Simulation summary

Q: What does r2SCAN+D4 give for HSBr [P21]?
A: The volume of the unit cell is 123.3 Å³ and the number of atoms in the cell is 6.

Q: What does optB86b-vdW give for Rb2ZnGeSe4 [I-42m]?
A: The volume of the unit cell (Z = 2) is 445.5 Å³.

Q: What does MACE-MPA-0 (machine-learned potential) give for AlW3 [Fm-3m]?
A: The volume of the unit cell (16 atoms) is 251.0 Å³ and the volume per atom is 15.69 Å³.

Q: What does mBEEF give for Hg3Te2Cl2 [I213]?
A: The volume of the unit cell is 910.8 Å³ and the number of atoms in the cell is 28.

Q: What does r2SCAN meta-GGA give for TaW [Cmmm]?
A: The volume of the unit cell (4 atoms) is 67.41 Å³.

Q: What does DFT (PBEsol) give for GeZr2SnO8 [Amm2]?
A: The volume of the unit cell is 264.5 Å³ and the number of formula units Z is 2.

Task: estimate the r2SCAN meta-GGA result for Y2ReO6 [P42/mnm].
Answer: volume of the unit cell 243.4 Å³, number of atoms in the cell 18 and volume per atom 13.52 Å³

Q: What does r2SCAN meta-GGA give for CsSmZnTe3 [Cmcm]?
A: The volume of the unit cell (Z = 4) is 908.2 Å³.